First-principles data

[r²SCAN+rVV10] CrAsSe4 (C2/m), temperature: 600 K: median group speed of heat-carrying modes in the direction of best heat conduction = 2.1 km/s, median relaxation time τ of the heat carriers in the direction of maximum thermal conductivity = 5.4 ps
[r²SCAN+rVV10] Mn2HfTe4 (C2/m): Mn a-axis RMS displacement at 298 K = 0.128 Å, b-axis RMS displacement of Mn at 298 K = 0.131 Å, Mn c-axis RMS displacement at 298 K = 0.128 Å, Hf a-axis RMS displacement at 298 K = 0.090 Å, b-axis RMS displacement of Hf at 298 K = 0.093 Å, Hf c-axis RMS displacement at 298 K = 0.095 Å
[r²SCAN+rVV10] double-layer TiGeTe (remark: this method failed a lab check: work of separation): work of separation W_sep = 0.46 J/m2
[r2SCAN] Fe3Co2 (I4/mmm): bare plasma frequency ω_pl = 6.52 eV, Fermi-surface rms average of v_F = 7.60 ×10⁵ m/s, electrical resistivity times electron MFP = 10.6 ×10⁻¹⁶ Ω m², minimum unscreened plasma frequency = 6.51 eV, Drude plasma energy (maximum over directions) = 6.55 eV, ρ_0λ along the best axis = 10.1 ×10⁻¹⁶ Ω m²
[r2SCAN] Li4NpO5 (I4/m): hull distance = 0.0 meV/atom, cohesive energy (E_coh) = 5.11 eV atom⁻¹, density = 5.86 g/cm³, formation energy per atom including spin-orbit coupling = -2.654 eV atom⁻¹
[HSE06] monoclinic aluminum niobate, V_Al (remark: further charges may be stable): (0/1+) level relative to the valence band maximum = 1.24 eV, (0/1+) level's depth below the conduction band minimum = 3.43 eV, (1-/0) level relative to the valence band maximum = 1.62 eV, (1-/0) level's depth below the conduction band minimum = 3.05 eV, (2-/1-) level relative to the valence band maximum = 1.93 eV, (2-/1-) level's depth below the conduction band minimum = 2.74 eV
[HSEsol] CuClI(100) slab (P-1), 12.0 Å thin film (remark: doubtful: the run may have ended in a false, metastable or unconverged electronic or spin state): calculated band-gap energy = 0.00 eV
[r²SCAN with HSE06 band edges] LuY3O6 (C2), Lu_Y, growth environment most conducive to this defect, lattice site 4c (0.22, 0.53, 0.47) (remark: further charges may be stable): defect formation enthalpy with the Fermi energy at midgap = 0.08 eV
[r²SCAN+U] CoFeO(PO4) (Pnma), temperature: 600 K: third-order force as a percentage of the second-order force for classical thermal displacements = 20, percentage contribution of four-phonon processes to the scattering of heat-carrying phonons = 21, percent of lattice heat conduction due to interband phonon tunneling = 35
[r²SCAN+U] Sr2Mn3(HPO4)2(PO4)2 (P2_1/c): H a-axis RMS displacement at 298 K = 0.134 Å, b-axis RMS displacement of H at 298 K = 0.160 Å, H c-axis RMS displacement at 298 K = 0.139 Å, P a-axis RMS displacement at 298 K = 0.079 Å, b-axis RMS displacement of P at 298 K = 0.084 Å, P c-axis RMS displacement at 298 K = 0.072 Å
[r2SCAN] Hf2PdAg3 (P4mm): electric field gradient V_zz at Pd = -5.09 ×10²¹ V/m², EFG asymmetry parameter η at the Pd site = 0.00, Pd NQCC (absolute value) = 81.3 MHz, highest NQR transition frequency for Pd = 24.4 MHz
[r2SCAN] La3Pd5 (Cmcm): ε_2^inter(3 eV) = 15, ε_2^inter(5 eV) = 9.0
[r2SCAN] LuIrGe (Pnma): C11 = 242 GPa, C12 = 77.0 GPa, C13 = 114 GPa, C22 = 257 GPa, C23 = 144 GPa, C33 = 254 GPa
[PBEsol] BaPtGa2 (R-3m): compression modulus = 67 GPa
[HSE06] tetragonal dysprosium niobate, Dy_i (remark: 4f levels left out): (2+/3+) level relative to the valence band maximum = 3.34 eV, (2+/3+) level's depth below the conduction band minimum = 2.11 eV, (1+/2+) level relative to the valence band maximum = 3.71 eV, (1+/2+) level's depth below the conduction band minimum = 1.74 eV
[r²SCAN+rVV10] K3NaU3S8 (R-3m): electric field gradient V_zz at K = -1.46 ×10²¹ V/m², EFG asymmetry parameter η at the K site = 0.73, K NQCC (absolute value) = 2.13 MHz, highest NQR transition frequency for K = 1.16 MHz, electric field gradient V_zz at Na = 0.43 ×10²¹ V/m², EFG asymmetry parameter η at the Na site = 0.00
[HSE06] Ag3InAl2Se6 (I-4), V_Al, 2d position, fractional coordinates 0, 0.5, 0.75: (2+/3+) level relative to the valence band maximum = 0.00 eV, (2+/3+) level's depth below the conduction band minimum = 1.81 eV
[HSE06 + spin-orbit coupling] ZrTi2N4 (Cmcm), conduction electrons: thermopower at 600 K for a doping level of 1e+18 cm⁻³ = -6 μV K⁻¹, thermopower at 600 K for a doping level of 1e+19 cm⁻³ = -9 μV K⁻¹, thermopower at 600 K for a doping level of 1e+20 cm⁻³ = -30 μV K⁻¹, thermopower at 600 K for a doping level of 1e+21 cm⁻³ = -34 μV K⁻¹
[r2SCAN] LaIr3Sn2 (P6/mmm): D(E_F) = 0.46 per eV per atom
[r2SCAN] In2GaF8 (C2/m): ε_2^inter(0.5 eV) = 1.0, ε_2^inter(0.75 eV) = 11, ε_2^inter(1 eV) = 3.6, ε_2^inter(1.25 eV) = 1.1, ε_2^inter(1.5 eV) = 0.43, ε_2^inter(2 eV) = 0.07
[mBEEF] Na2BeS2 (Ibam): harmonic average of the effective mass of holes over crystal directions = 2.278 mₑ
[r2SCAN] VCr3Pd12 (P4/mmm): formation enthalpy = -0.20 eV atom⁻¹
[r²SCAN+rVV10] GeSiTe3(001) slab (C2/c): specific surface energy = 0.11 J/m2
[DD-RSH-CAM] C6H10N4O (P-1), under an applied pressure of 1 GPa: calculated min. direct gap = 7.242 eV